DFT results

1. orthorhombic Al$_{2}$W [Cmcm]: DFT (PBE) net magnetic moment 0.00 μB per formula unit